DFT results

compound	symmetry	theory	remark	energy of mixing from WMoO4 and WMoS4 in the Cmmm structure [meV/atom]
WMoSO₃	Amm2, #38	PET-MAD-S 1.6 (machine-learned potential)	doubtful: the cell and its end members may not have kept one structure	168.4